Simulation summary

Y$_3$ZrRh$_4$ (P4/mmm, tetragonal) / r²SCAN / cell volume (8 atoms) 155.4 Å³
Sc4AsSe3 (Cmmm) / r²SCAN / cell volume (Z = 2) 327.7 Å³ / volume per atom 20.48 Å³
PdSe2 (Pa-3) / HISS / cell volume (Z = 4) 238.5 Å³
C$_{18}$H$_{14}$N$_2$O$_2$Te$_2$ (P2$_1$/c, monoclinic) / r²SCAN+D3(BJ) / cell volume (Z = 2) 806.0 Å³